{"formula": "rhombohedral Pt5Au3", "sg": "R-3m", "xc": "r2SCAN", "cell volume (hexagonal axes) [Å³]": 385.5, "number of atoms in the cell": 24, "volume per atom [Å³]": 16.06}
{"formula": "tetragonal Mg3Fe2H14", "sg": "P-4", "xc": "r2SCAN", "cell volume (Z = 1) [Å³]": 133.0}
{"formula": "NaLi2P", "sg": "R3m", "xc": "PET-OMat-S (machine-learned potential)", "cell volume (hexagonal axes) [Å³]": 235.6, "number of atoms in the cell": 12}
{"formula": "Ruddlesden-Popper Ba2ZrO4", "xc": "PET-OMAD-S (machine-learned potential)", "cell volume [Å³]": 233.0, "number of formula units Z": 2}
{"formula": "In2SnTe", "sg": "R3m", "xc": "r2SCAN+rVV10", "cell volume (hexagonal axes, Z = 3) [Å³]": 432.4, "volume per atom [Å³]": 36.03}
{"formula": "ThCu2Pb2", "sg": "P4/nmm", "xc": "PET-MAD-S 1.6 (machine-learned potential)", "cell volume [Å³]": 223.3, "number of atoms in the cell": 10, "volume per atom [Å³]": 22.33}
{"formula": "rhombohedral BaHfAs2", "sg": "R-3m", "xc": "PET-OMat-S (machine-learned potential)", "cell volume (hexagonal axes, Z = 3) [Å³]": 323.5}
{"formula": "MgPd2Zn", "sg": "P4/mmm", "xc": "HSE06", "cell volume [Å³]": 59.41, "number of formula units Z": 1}